DFT results

Within DFT-r2SCAN, SnNa2F6 (P4_2/mnm, #136) is found to have a density ρ of 3.61 g/cc and a cohesive energy (E_coh) of 4.13 eV/atom. As measured, SnNa2F6 (tetragonal) has a density of 3.64 g/cm³.